DFT results

With PBE0, we obtain for LuScF6 (Fm-3m) a cell volume (Z = 4) of 575.0 Å³.
Calculations on Y4Sc (I4/mmm) with r2SCAN yield a cell volume of 316.5 Å³ and a number of atoms in the cell of 10.
Calculations on CrRh2Pt (C2/m) with r2SCAN yield a cell volume (8 atoms) of 111.3 Å³.
With r2SCAN, we obtain for Mg6Ir2Rh (P-3m1) a cell volume (9 atoms) of 146.9 Å³ and a volume per atom of 16.33 Å³.
With PBEsol, we obtain for NiAu2 (I4/mmm) a cell volume of 88.66 Å³, a number of atoms in the cell of 6 and a volume per atom of 14.78 Å³.
With r2SCAN, we obtain for Hf3TaMn3Fe5 (P3m1) a cell volume (Z = 1) of 172.9 Å³ and a volume per atom of 14.41 Å³.
Calculations on Cs2SrCl4 (I4/mmm) with PET-OMat-S (machine-learned potential) yield a cell volume of 570.7 Å³ and a number of atoms in the cell of 14.
Calculations on MnCu14Sn (P4/mmm) with MACE-MPA-0 (machine-learned potential) yield a cell volume (16 atoms) of 204.8 Å³ and a volume per atom of 12.80 Å³.
With r2SCAN, we obtain for La2IrGe2 (C2/m) a cell volume of 486.6 Å³ and a number of formula units Z of 4.
With LDA, we obtain for Ag2Ga2Se3Te (P3m1) a cell volume (16 atoms) of 409.5 Å³ and a volume per atom of 25.59 Å³.
Calculations on Sr2IrRuFe2Si4 (C222) with PBEsol yield a cell volume (20 atoms) of 338.6 Å³.
With PBEsol, we obtain for NbW6Al (P4/mmm) a cell volume (Z = 1) of 126.2 Å³ and a volume per atom of 15.77 Å³.
Calculations on Ti2HfRh3 (P4/mmm) with vdW-DF3-opt1 yield a cell volume (6 atoms) of 91.94 Å³.
Calculations on LaAgGeS4 (Ama2) with r2SCAN+rVV10 yield a cell volume (Z = 4) of 638.4 Å³.
With optB88-vdW, we obtain for SnZr2WS8 (P3m1) a cell volume (Z = 1) of 259.6 Å³ and a volume per atom of 21.63 Å³.
With PET-MAD-S 1.6 (machine-learned potential), we obtain for RbLiZnS2 (F222) a cell volume (20 atoms) of 433.9 Å³.